When Sn<sub>2</sub>Mo in #140 is calculated with OFR2, the electronic density of states near the Fermi level (within about 0.2 eV) is 0.453 states/eV per atom. When chalcopyrite MgSiP2 in I-42d is calculated with r²SCAN, the electron effective mass m<sub>n</sub>* (density of states) is 0.35 m_e, the N<sub>c</sub> at 300 K is 5.3e+18 cm⁻³, the energy difference between the first and second conduction bands is 1.14 eV, the hole eff. mass is 0.54 m_e, the hole DOS mass m<sub>dh</sub> is 0.52 m_e and the 300 K effective density of valence-band states N<sub>V</sub> is 9.3e+18 cm⁻³.